{"formula": "BaCa2RuO5", "sg": "Immm", "xc": "r2SCAN", "bulk modulus B [GPa]": 132}
{"formula": "BaBi2O4", "sg": "C2/m", "case": "N on O's site, site 4i at 0.08 0 0.17", "xc": "r2SCAN+rVV10 with HSE06 band edges", "number of unpaired electrons in the +3 charge state": 2, "number of unpaired electrons in the +2 charge state": 1, "number of unpaired electrons in the +1 charge state": 0.00, "number of unpaired electrons in the -1 charge state": 0.00}
{"formula": "SnBa2Te3", "sg": "P-3m1", "xc": "r2SCAN+rVV10", "average frequency weighted by the Ba partial VDOS [cm⁻¹]": 83, "average frequency weighted by the Sn partial VDOS [cm⁻¹]": 58, "average frequency weighted by the Te partial VDOS [cm⁻¹]": 81}
{"formula": "AlMg2AgTe4", "sg": "I-42m", "case": "holes", "xc": "HSE06 + SOC", "(S²σ/τ)_max at T = 300 K subject to abs(S) ≥ 100 μV/K [×10¹⁰ W/(m K² s)]": 7.5}
{"formula": "Np2LaNa3Se6", "sg": "C2/m", "xc": "r2SCAN+rVV10", "onset of opposite-spin states below the top of the valence band [eV]": 1.66, "opposite-spin CBM relative to the overall CBM [eV]": 0.38}
{"formula": "ordered W0.5Mo0.5Pt2", "sg": "P4/mmm", "case": "uniaxial strain ε = +0.8% along [001]", "xc": "PBEsol", "min. optical phonon freq. at Γ (imag. as negative) [cm⁻¹]": 45.98}
{"formula": "NiCo2La4", "sg": "I-42d", "xc": "r2SCAN", "unscreened intraband plasma energy [eV]": 1.59, "smallest principal Drude plasma energy ħω_p [eV]": 1.35, "position of the lowest plasmon resonance [eV]": 10.28, "negative of the ratio of the real to the imaginary part of the permittivity at 633 nm": 0.32, "solar absorptance at zero transmittance [%]": 37, "visible light transmittance of a 10 nm film [%]": 18}
{"formula": "Au3CsSe2", "sg": "P-3m1", "xc": "r2SCAN+rVV10", "specific heat at constant volume at 298 K [J g⁻¹ K⁻¹]": 0.165}
{"formula": "Pd(111) on WO3(010) (monoclinic tungsten trioxide structure)", "xc": "r2SCAN+rVV10", "interfacial separation [Å]": 1.74}
{"formula": "IrRhLaO6", "sg": "P-31c", "xc": "r2SCAN", "rms displacement of La along c at 298 K [Å]": 0.073, "La RMS displacement ⊥ c at 298 K [Å]": 0.093, "rms displacement of Rh along c at 298 K [Å]": 0.079, "Rh RMS displacement ⊥ c at 298 K [Å]": 0.066, "rms displacement of Ir along c at 298 K [Å]": 0.078, "Ir RMS displacement ⊥ c at 298 K [Å]": 0.065}
{"formula": "schafarzikite-type MgSb2O4", "case": "lithium substitutional on magnesium, growth conditions giving the lowest defect formation energy", "xc": "r2SCAN with HSE06 band edges", "remark": "further charges may be stable", "ΔE_f(q = 0) with the Fermi energy at the VBM [eV]": 1.78, "ΔE_f(q = -1) with the Fermi energy at the VBM [eV]": 2.55}
{"formula": "Co4LaSr3O12", "sg": "Pm", "xc": "HSE06", "calculated electronic band gap [eV]": 2.1}
{"formula": "Sn2AuBa2", "sg": "C2/m", "xc": "r2SCAN", "shear modulus μ [GPa]": 18.3, "elastic modulus (E) [GPa]": 46.9, "ν": 0.28, "crystal density [g/cm^3]": 6.76, "incompressibility K [GPa]": 34.6, "universal elastic anisotropy index": 0.57}
{"formula": "AlTi3C2 MAX phase", "case": "biaxially strained by -3% in the (11-20) plane", "xc": "r2SCAN", "cell volume per atom [Å³ per atom]": 12}
{"formula": "InRh2Zr2", "sg": "P4/mbm", "xc": "r2SCAN", "cell volume per atom [Å³ per atom]": 19}
{"formula": "Ruddlesden–Popper SnCs2I2Cl2", "sg": "I4/mmm", "case": "holes", "xc": "r2SCAN + SOC", "absolute Seebeck coefficient S(T = 900 K) at doping level N = 1e+18 cm⁻³ [uV/K]": 526, "absolute Seebeck coefficient S(T = 900 K) at doping level N = 1e+19 cm⁻³ [uV/K]": 328, "absolute Seebeck coefficient S(T = 900 K) at doping level N = 1e+20 cm⁻³ [uV/K]": 136}
{"formula": "NiSr2(201) slab", "sg": "C2/m", "xc": "r2SCAN", "surface formation energy [J m⁻²]": 0.4}
{"formula": "TiNiLi4O6", "sg": "C2", "xc": "r2SCAN+U", "electron effective mass along a direction 6° from [101] [m₀]": 1.8, "electron effective mass along b [m₀]": 4.6, "electron effective mass along a direction 7° from [10−1] [m₀]": 14}
{"formula": "Cu4Ti3Si6", "sg": "I4/mmm", "xc": "r2SCAN", "N_3d(E_F) of Ti in states/(eV·Ti atom)": 0.71, "N_3d(E_F) of Cu in states/(eV·Cu atom)": 0.061, "N_3p(E_F) of Si in states/(eV·Si atom)": 0.13}
{"formula": "Au3Pt12V", "sg": "P4/mmm", "case": "neutral oxygen interstitial, pure-element reservoirs, 32-atom supercell", "xc": "r2SCAN", "ΔE_f [eV]": 3.0}
{"formula": "Aurivillius-phase W2Bi2O9", "sg": "Pbcn", "xc": "r2SCAN", "conduction-band density-of-states effective mass [m₀]": 4.1, "effective density of states in the conduction band at 300 K [per cm³]": 2.1e+20, "splitting between the lowest and second-lowest conduction bands [eV]": 0.00, "m_h* [m₀]": 3.1, "DOS effective mass m*_DOS (holes) [m₀]": 4.4, "effective density of states for holes at T = 300 K [per cm³]": 2.3e+20}
{"formula": "NpC6", "sg": "P4/mmm", "xc": "PBEsol+SOC", "remark": "not the ground state", "net magnetization [Bohr magnetons per atom]": 0.0}
{"formula": "Sc3AlTe6", "sg": "P-1", "case": "no spin", "xc": "r2SCAN+rVV10", "cell volume per atom [Å³ per atom]": 31}
{"formula": "HfFr2S3", "sg": "Cmcm", "xc": "r2SCAN + SOC", "spin-splitting energy ΔE (VB) [meV]": 0.00, "spin-splitting coefficient α_VB [eV Å]": 0.00, "spin-splitting energy ΔE (CB) [meV]": 0.00, "spin-splitting strength α in the conduction band [eV Å]": 0.00}